Calculated properties

r2SCAN+rVV10 predicts that C₃S₂ (carbon subsulfide) [Cmce, No. 64] has a net moment per formula unit of 0.00 μB.

r2SCAN gives Re2Al [I4/mmm] a net magnetic moment of 0.00 μB per formula unit.

r2SCAN+rVV10 predicts that Fr₄SnTe₄ [P-43m, No. 215] has a total magnetic moment per formula unit of 0.00 μB.

r2SCAN gives GdY2As3 [P-3m1] a total spin moment of 6.99 μB per formula unit.

LDA predicts that AuCu3-type UPb₃ (remark: not the ground state) has a net magnetic moment of 2.26 μB per formula unit.

r2SCAN gives Y₂AuSn [Amm2, No. 38] a net magnetic moment of 0.00 μB/formula unit.

r2SCAN gives SrCo₃O₄ [P1, No. 1] a total spin moment of 0.00 μB per formula unit.

r2SCAN+U predicts that Bi₂NiO₆ [P312, No. 149] has a total magnetic moment of 0.00 μB per formula unit.

r2SCAN predicts that Pt7Pb [I4/mmm] has a magnetic moment of 0.00 μB per formula unit.

r2SCAN gives Ac₂Co [Pnma, No. 62] a magnetic moment per formula unit of 0.00 μB.

rev-vdW-DF2 gives Zr2TeI2 [Cm] a net magnetic moment of 0.00 μB per formula unit.

r2SCAN predicts that U₃N₅ [Cmcm, No. 63] has a net magnetic moment of 0.00 μB per formula unit.

PBEsol predicts that Ti5Si3 [P63/mcm] has a net magnetic moment of 0.00 μB/formula unit.

r2SCAN predicts that Bi₅Cu₄S₁₀ [C2/m, No. 12] has a net magnetic moment of 0.00 μB/formula unit.

r2SCAN gives VNi₂Ru [I-4m2, No. 119] a net moment of 0.79 μB/formula unit.

r2SCAN gives AgVP₂S₆ [P2/c, No. 13] a net magnetic moment per formula unit of 0.00 μB.